DFT results

At the r2SCAN level, LaScAu (space group P4/nmm) shows an electrons per atom (filled shells, Au 5d) of 9.5 and a band centre from the Fermi level (filled shells, Au 5d) of -5.14 eV.
At the r2SCAN level, Sr2Pd12Cu5 (space group R-3m) shows an electrons per atom (filled shells, Pd 4d) of 9.5, a band centre from the Fermi level (filled shells, Pd 4d) of -2.42 eV, an electrons per atom (filled shells, Cu 3d) of 9.8 and a band centre from the Fermi level (filled shells, Cu 3d) of -2.14 eV.
According to r2SCAN, Mg<sub>2</sub>TiPd<sub>9</sub> (space group P4/mmm) has an electrons per atom (filled shells, Ti 3d) of 2.7, a band centre from the Fermi level (filled shells, Ti 3d) of -2.49 eV, an electrons per atom (filled shells, Pd 4d) of 9.4 and a band centre from the Fermi level (filled shells, Pd 4d) of -2.70 eV.
At the r²SCAN+rVV10 level, Ti<sub>5</sub>S<sub>8</sub> (space group Cm) shows an electrons per atom (filled shells, Ti 3d) of 2.8, a band centre from the Fermi level (filled shells, Ti 3d) of -3.34 eV, an electrons per atom (filled shells, S 3p) of 4.6 and a band centre from the Fermi level (filled shells, S 3p) of -4.00 eV.
According to r2SCAN, beta-NH<sub>4</sub>LiSO<sub>4</sub> (space group Pna2<sub>1</sub>) has an electrons per atom (filled shells, N 2p) of 4.2, a band centre from the valence band top (filled shells, N 2p) of -7.01 eV, an electrons per atom (filled shells, H 1s) of 0.5, a band centre from the valence band top (filled shells, H 1s) of -7.16 eV, an electrons per atom (filled shells, S 3p) of 1.2 and a band centre from the valence band top (filled shells, S 3p) of -5.79 eV.
According to r2SCAN, Ce2ReAl3 (space group P63/mmc) has an electrons per atom (filled shells, Al 3p) of 2.1 and a band centre from the Fermi level (filled shells, Al 3p) of -2.77 eV.
According to r²SCAN+rVV10, Lu(OH)<sub>2</sub>Cl (space group Pnma) has an electrons per atom (filled shells, Lu 5d) of 1.2, a band centre from the valence band top (filled shells, Lu 5d) of -3.03 eV, an electrons per atom (filled shells, Lu 4f) of 14, a band centre from the valence band top (filled shells, Lu 4f) of -2.06 eV, an electrons per atom (filled shells, O 2p) of 5.0 and a band centre from the valence band top (filled shells, O 2p) of -3.06 eV.
At the r2SCAN level, Ti4Mn2Ga5 (space group P2/m) shows an electrons per atom (filled shells, Ga 4p) of 2.4 and a band centre from the Fermi level (filled shells, Ga 4p) of -3.29 eV.
According to r2SCAN, K<sub>2</sub>Na<sub>3</sub>TlO<sub>4</sub> (space group Pnnm) has an electrons per atom (filled shells, K 3p) of 6.0, a band centre from the valence band top (filled shells, K 3p) of -12.71 eV, an electrons per atom (filled shells, Tl 6s) of 1.0, a band centre from the valence band top (filled shells, Tl 6s) of -5.04 eV, an electrons per atom (filled shells, Tl 6p) of 0.9 and a band centre from the valence band top (filled shells, Tl 6p) of -1.66 eV.
According to r²SCAN+rVV10, Tl2HgTeSe (space group P21/m) has an electrons per atom (filled shells, Tl 6s) of 1.8, a band centre from the valence band top (filled shells, Tl 6s) of -4.78 eV, an electrons per atom (filled shells, Tl 6p) of 1.1, an electrons per atom (filled shells, Hg 5d) of 9.9, a band centre from the valence band top (filled shells, Hg 5d) of -6.99 eV and an electrons per atom (filled shells, Te 5s) of 1.8.
At the r2SCAN level, Y4AuInO (space group Cmcm) shows an electrons per atom (filled shells, Y 4d) of 1.9, a band centre from the Fermi level (filled shells, Y 4d) of -2.09 eV, an electrons per atom (filled shells, Au 5d) of 9.5, a band centre from the Fermi level (filled shells, Au 5d) of -4.90 eV, an electrons per atom (filled shells, In 5s) of 1.2 and a band centre from the Fermi level (filled shells, In 5s) of -5.78 eV.
According to r2SCAN, Ca<sub>2</sub>C<sub>3</sub> (space group Fdd2) has an electrons per atom (filled shells, C 2p) of 3.6 and a band centre from the valence band top (filled shells, C 2p) of -3.76 eV.
At the r2SCAN level, YMg<sub>11</sub>Pd (space group C2/m) shows an electrons per atom (filled shells, Y 4d) of 2.7, a band centre from the Fermi level (filled shells, Y 4d) of -1.12 eV, an electrons per atom (filled shells, Pd 4d) of 9.7 and a band centre from the Fermi level (filled shells, Pd 4d) of -3.13 eV.
At the r2SCAN level, GaAlSn (space group P2<sub>1</sub>/m) shows an electrons per atom (filled shells, Sn 5s) of 1.5, a band centre from the Fermi level (filled shells, Sn 5s) of -6.89 eV, an electrons per atom (filled shells, Sn 5p) of 2.4 and a band centre from the Fermi level (filled shells, Sn 5p) of -3.02 eV.
According to r2SCAN, ZrIrIn (space group P-62m) has an electrons per atom (filled shells, Zr 4d) of 3.0, a band centre from the Fermi level (filled shells, Zr 4d) of -2.42 eV, an electrons per atom (filled shells, Ir 5d) of 8.0, a band centre from the Fermi level (filled shells, Ir 5d) of -2.80 eV, an electrons per atom (filled shells, In 5s) of 1.1 and a band centre from the Fermi level (filled shells, In 5s) of -6.44 eV.
According to r²SCAN+U, MnInAlF<sub>6</sub> (space group P312) has an electrons per atom (filled shells, Al 3p) of 0.5, a band centre from the valence band top (filled shells, Al 3p) of -5.70 eV, an electrons per atom (filled shells, F 2p) of 5.7 and a band centre from the valence band top (filled shells, F 2p) of -4.62 eV.
At the r2SCAN level, BaAg<sub>4</sub>Al<sub>4</sub> (space group P4<sub>2</sub>/nmc) shows an electrons per atom (filled shells, Ba 5p) of 6.0, a band centre from the Fermi level (filled shells, Ba 5p) of -13.59 eV, an electrons per atom (filled shells, Ag 4d) of 9.8, a band centre from the Fermi level (filled shells, Ag 4d) of -5.53 eV, an electrons per atom (filled shells, Al 3p) of 2.6 and a band centre from the Fermi level (filled shells, Al 3p) of -2.98 eV.
At the r2SCAN level, HoIn<sub>3</sub> (space group Pm-3m) shows an electrons per atom (filled shells, Ho 5d) of 2.4, a band centre from the Fermi level (filled shells, Ho 5d) of -2.28 eV, an electrons per atom (filled shells, In 5s) of 1.1, a band centre from the Fermi level (filled shells, In 5s) of -5.57 eV, an electrons per atom (filled shells, In 5p) of 2.0 and a band centre from the Fermi level (filled shells, In 5p) of -3.22 eV.
According to r2SCAN, Sr<sub>2</sub>RuAuN (space group P4/mmm) has an electrons per atom (filled shells, Ru 4d) of 7.2, a band centre from the Fermi level (filled shells, Ru 4d) of -1.80 eV, an electrons per atom (filled shells, Au 5d) of 9.9, a band centre from the Fermi level (filled shells, Au 5d) of -4.38 eV, an electrons per atom (filled shells, N 2p) of 4.2 and a band centre from the Fermi level (filled shells, N 2p) of -4.25 eV.
At the r2SCAN level, Sc<sub>4</sub>Pd<sub>3</sub>Ag (space group P4/mmm) shows an electrons per atom (filled shells, Sc 3d) of 1.8, a band centre from the Fermi level (filled shells, Sc 3d) of -2.23 eV, an electrons per atom (filled shells, Pd 4d) of 9.3, a band centre from the Fermi level (filled shells, Pd 4d) of -3.63 eV, an electrons per atom (filled shells, Ag 4d) of 9.7 and a band centre from the Fermi level (filled shells, Ag 4d) of -5.67 eV.
According to r2SCAN, Pd<sub>6</sub>AgZn (space group P4/mmm) has an electrons per atom (filled shells, Pd 4d) of 9.4, a band centre from the Fermi level (filled shells, Pd 4d) of -2.47 eV, an electrons per atom (filled shells, Ag 4d) of 9.8, a band centre from the Fermi level (filled shells, Ag 4d) of -4.41 eV, an electrons per atom (filled shells, Zn 3d) of 10 and a band centre from the Fermi level (filled shells, Zn 3d) of -7.00 eV.
At the r2SCAN level, ordered ZrAsTe<sub>0.5</sub>Se<sub>0.5</sub> (space group Imm2) shows an electrons per atom (filled shells, Zr 4d) of 3.0, an electrons per atom (filled shells, As 4s) of 1.6, a band centre from the Fermi level (filled shells, As 4s) of -10.68 eV, an electrons per atom (filled shells, As 4p) of 3.5, a band centre from the Fermi level (filled shells, As 4p) of -2.77 eV and an electrons per atom (filled shells, Te 5s) of 1.7.
According to r²SCAN+rVV10, Rb<sub>2</sub>PtI<sub>5</sub> (space group Cmmm) has an electrons per atom (filled shells, Rb 4p) of 6.0, a band centre from the Fermi level (filled shells, Rb 4p) of -11.44 eV, an electrons per atom (filled shells, Pt 5d) of 8.7, a band centre from the Fermi level (filled shells, Pt 5d) of -3.73 eV, an electrons per atom (filled shells, I 5p) of 5.4 and a band centre from the Fermi level (filled shells, I 5p) of -2.68 eV.
At the r2SCAN level, HfRhIrSn (space group F-43m) shows an electrons per atom (filled shells, Hf 5d) of 2.9, a band centre from the Fermi level (filled shells, Hf 5d) of -3.79 eV, an electrons per atom (filled shells, Rh 4d) of 8.5, a band centre from the Fermi level (filled shells, Rh 4d) of -3.09 eV, an electrons per atom (filled shells, Ir 5d) of 8.1 and a band centre from the Fermi level (filled shells, Ir 5d) of -3.51 eV.